Simulation summary

Task: estimate the r2SCAN meta-GGA result for monoclinic CuBSeS (Cc, No. 9).
Answer: unit cell volume (16 atoms) 246.7 Å³

Task: estimate the DFT (PBE) result for Cs2MnNiI6 (P-3m1).
Answer: unit cell volume 408.5 Å³ and number of formula units Z 1